DFT results

| Formula | Space group | Method | Volume magnetization μ_0M [T] | Ferromagnetic stabilization energy relative to the lowest competing magnetic order [meV per magnetic atom] |
|---|---|---|---|---|
| CaFeIn3O4 | R-3m | r2SCAN meta-GGA | 0.22 | 4 |